- monoclinic Ca2Au2Al3 (#12): r2SCAN Bader volume averaged over Ca sites 14.3 Å3, Bader volume averaged over Au sites 35.3 Å3, Bader volume averaged over Al sites 15.7 Å3
- orthorhombic AsPS3 (#46): r²SCAN+rVV10 Bader volume averaged over As sites 24.1 Å3, Bader volume averaged over P sites 12.1 Å3, Bader volume averaged over S sites 31.7 Å3
- Mn4Fe8GeSi3 (R-3m): r2SCAN Bader volume averaged over Mn sites 9.6 Å3, Bader volume averaged over Fe sites 11.1 Å3, Bader volume averaged over Ge sites 13.1 Å3, Bader volume averaged over Si sites 11.8 Å3
- Zr2Ni4InAl (P-3m1): r2SCAN Bader volume averaged over Zr sites 13.9 Å3, Bader volume averaged over Ni sites 16.7 Å3, Bader volume averaged over In sites 17.8 Å3, Bader volume averaged over Al sites 9.2 Å3